DFT results

We ran HSE06 hybrid DFT on FrPaB₂O₆ (Pmn2₁) and found that its calculated band gap Eg is 5.2 eV.
We ran r2SCAN meta-GGA on In₁₅SnO₂₄ (R3̄) and found that its shear modulus is 63 GPa and its modulus of elasticity is 167 GPa.
We ran r2SCAN meta-GGA on Sr₂NbO₄ (I4/mmm) and found that its net magnetic moment μ is 0.0 μB per atom.
When Ca4HfTa3N8 (R-3m) is calculated with r2SCAN meta-GGA, the EFG tensor eigenvalue Vzz for Hf is 3.74 ×10²¹ V/m², the (Vxx − Vyy)/Vzz at the Hf site is 0.00, the unsigned quadrupole coupling constant (QCC) of Hf is 304 MHz, the maximum hafnium nuclear quadrupole resonance (NQR) frequency is 65.2 MHz, the EFG tensor eigenvalue Vzz for Ta is 4.11 ×10²¹ V/m² and the (Vxx − Vyy)/Vzz at the Ta site is 0.09.
When NdO(NO₃) (Pcca) is calculated with r2SCAN+rVV10 shifted to the HSE06 gap (remark: 4f levels left out), the photon energy hν at the 1 per micron onset of direct absorption is 4.51 eV, the calculated absorption threshold measured from the band-gap energy is 0.03 eV, the photon energy hν at the 10 per micron onset of direct absorption is 4.94 eV, the α at 589 nm (direct transitions only) is 0.00 per μm and the theoretical maximum power conversion efficiency of a 0.5 μm thick solar cell from direct absorption is 0.0 %.
When Nb₂Co₃Ga₂ (R3m) is calculated with r2SCAN meta-GGA, the Nb 4d PDOS per atom integrated over occupied states is 4.3, the occupied Nb 4d band centre relative to EF is -2.75 eV, the Co 3d PDOS per atom integrated over occupied states is 7.9, the occupied Co 3d band centre relative to EF is -2.14 eV, the Ga 4s PDOS per atom integrated over occupied states is 1.1 and the occupied Ga 4s band centre relative to EF is -7.37 eV.
When Tl₆Ti₂O₇ (C2/m) is calculated with r2SCAN+rVV10, the incompressibility is 26 GPa.
We ran DFT-LDA on In4AlP5 (Imm2) and found that its cell volume per atom is 24 A^3/atom.
When CoIr₃Si₂ (Pmc2₁) is calculated with r2SCAN meta-GGA, the cell volume per atom is 13 A^3/atom.
We ran DFT (PBEsol) on Cu (Fm-3m) and found that its C33 is 210 GPa, its C44 is 93.9 GPa and its C66 is 93.9 GPa. In experiments on it, the C44 is 75.4 GPa (fcc) and the C66 is 75.2 GPa (single crystal).
When Mg₅Au₂In₂ (Cmce) is calculated with r2SCAN meta-GGA, the cell volume per atom is 22 A^3/atom.
When Na2ZnV2O7 (P-421m) is calculated with HSE06 hybrid DFT, the calculated band gap Eg is 4.9 eV.